Simulation summary

We ran GAM on triclinic Cu₃S₂SbTe₂ (P1) (remark: doubtful: it includes the strain energy of another functional's geometry) and found that its alloy formation enthalpy from the I4̄2m parent compounds Cu₃SbS₄ and Cu₃SbTe₄ is 36.10 meV/atom.